Simulation summary

| Formula | Symmetry | Theory | Result |
|---|---|---|---|
| YbNiGe2 | Immm | r²SCAN | dNN(Ni–Ge) 2.35 Å; dNN(Yb–Ge) 2.89 Å; dNN(Yb–Ni) 3.11 Å |
| Rb3FeCl5 | I422 | r²SCAN+U+rVV10 | dNN(Fe–Cl) 2.30 Å; dNN(Rb–Cl) 3.20 Å |
| NaZr4S8 | R-3m | r²SCAN+rVV10 | dNN(Zr–S) 2.57 Å; dNN(Na–S) 2.79 Å |
| BaMg2Au2 | I4/mmm | r²SCAN | dNN(Mg–Au) 2.77 Å; dNN(Ba–Au) 3.51 Å |